{"compound": "NiAlF6", "space_group": "C2/m", "method": "rVV10", "conventional cell volume (Z = 2) [Å³]": 180.4}
{"compound": "ScZr2N3", "space_group": "P-3m1", "method": "GGA-PBEsol", "conventional cell volume (6 atoms) [Å³]": 69.42}
{"compound": "Hf2Ir3Pt3B2", "space_group": "P4mm", "method": "MACE-MPA-0 (machine-learned potential)", "conventional cell volume (10 atoms) [Å³]": 154.0}
{"compound": "Sr3HfTi2Pt6", "space_group": "Cmmm", "method": "r²SCAN", "conventional cell volume [Å³]": 487.7, "number of formula units Z": 2, "volume per atom [Å³]": 20.32}
{"compound": "K2AgF4", "space_group": "Cmmm", "method": "SevenNet-0 (machine-learned potential)", "conventional cell volume (14 atoms) [Å³]": 272.0}
{"compound": "TiV5Sn2", "space_group": "P-4m2", "method": "PET-OMat-S (machine-learned potential)", "conventional cell volume (8 atoms) [Å³]": 126.0, "volume per atom [Å³]": 15.75}
{"compound": "NaEuO2", "space_group": "C2/c", "method": "r²SCAN", "conventional cell volume (32 atoms) [Å³]": 461.4}
{"compound": "SrLa2Cu2O6", "space_group": "I4/mmm", "method": "SevenNet-0 (machine-learned potential)", "conventional cell volume (Z = 2) [Å³]": 300.0, "volume per atom [Å³]": 13.64}
{"compound": "Li2CaNiH4", "space_group": "I-42m", "method": "r²SCAN", "conventional cell volume [Å³]": 150.7, "number of atoms in the cell": 16}
{"compound": "Na3Mg", "space_group": "Pm-3m", "method": "r²SCAN", "conventional cell volume (4 atoms) [Å³]": 130.3, "volume per atom [Å³]": 32.57}
{"compound": "Zn2Hg3SeTe4", "space_group": "Imm2", "method": "GGA-PBE", "conventional cell volume [Å³]": 634.4, "number of formula units Z": 2}
{"compound": "Rb3Pu3SbSe8", "space_group": "R-3m", "method": "r2SCAN+rVV10", "conventional cell volume (hexagonal axes) [Å³]": 1479, "number of formula units Z": 3}
{"compound": "LiMg2In2", "space_group": "R-3m", "method": "r2SCAN+rVV10", "conventional cell volume (hexagonal axes) [Å³]": 324.9, "number of formula units Z": 3}
{"compound": "In4AlGaP2As4", "space_group": "P1", "method": "SevenNet-l3i5 (machine-learned potential)", "conventional cell volume (Z = 1) [Å³]": 318.4}
{"compound": "Ta6GeSb", "space_group": "Pm-3", "method": "OFR2", "conventional cell volume (8 atoms) [Å³]": 140.0}
{"compound": "Ca2Y2O5", "space_group": "I4/mmm", "method": "r²SCAN", "conventional cell volume (18 atoms) [Å³]": 324.9}
{"compound": "orthorhombic BeSiN2", "space_group": "Pna21", "method": "GGA-PBEsol", "conventional cell volume [Å³]": 134.9, "number of formula units Z": 4}
{"compound": "Zr2FeCo3", "space_group": "P63/mmc", "method": "GGA-PBE", "conventional cell volume (Z = 2) [Å³]": 167.6, "volume per atom [Å³]": 13.97}
{"compound": "Y7Cu16BeO32", "space_group": "P1", "method": "HSE", "conventional cell volume [Å³]": 603.7, "number of formula units Z": 1, "volume per atom [Å³]": 10.78}
{"compound": "Rb2CdF2Cl2", "space_group": "I4/mmm", "method": "r²SCAN", "conventional cell volume (14 atoms) [Å³]": 332.4}
{"compound": "HfZrPt2GaBi", "space_group": "I-4", "method": "r2SCAN+D3(BJ)-ATM", "conventional cell volume (Z = 4) [Å³]": 504.4}
{"compound": "ScB7P8", "space_group": "Pmm2", "method": "GFN1-xTB (tight binding)", "conventional cell volume (16 atoms) [Å³]": 247.6, "volume per atom [Å³]": 15.47}
{"compound": "SnGeSe2", "space_group": "Pmn21", "method": "rev-vdW-DF2", "conventional cell volume (8 atoms) [Å³]": 202.7}
{"compound": "Sr7CaAs4", "space_group": "C2/m", "method": "PET-OMat-S (machine-learned potential)", "conventional cell volume [Å³]": 786.5, "number of formula units Z": 2, "volume per atom [Å³]": 32.77}
{"compound": "V2Sn", "space_group": "I4/mmm", "method": "MACE-MPA-0 (machine-learned potential)", "conventional cell volume [Å³]": 96.24, "number of formula units Z": 2}
{"compound": "NaAu3", "space_group": "Fm-3m", "method": "GGA-PBEsol", "conventional cell volume [Å³]": 286.6, "number of formula units Z": 4}
{"compound": "Na3TaO4", "space_group": "C2/c", "method": "r2SCAN+rVV10", "conventional cell volume [Å³]": 755.8, "number of atoms in the cell": 64}
{"compound": "HgZn4SSe4", "space_group": "I-4m2", "method": "r²SCAN", "conventional cell volume (20 atoms) [Å³]": 466.0}
{"compound": "In4NSbAs2", "space_group": "Pm", "method": "r²SCAN", "conventional cell volume [Å³]": 208.6, "number of atoms in the cell": 8}
{"compound": "Na2CrSnI6", "space_group": "R3", "method": "GGA-PBEsol", "conventional cell volume (hexagonal axes, Z = 3) [Å³]": 1064}
{"compound": "Ga3NAs2", "space_group": "Imm2", "method": "PET-MAD-S 1.6 (machine-learned potential)", "conventional cell volume (Z = 2) [Å³]": 219.8}
{"compound": "rocksalt ScBi", "space_group": "Fm-3m", "method": "r²SCAN", "conventional cell volume (Z = 4) [Å³]": 217.1}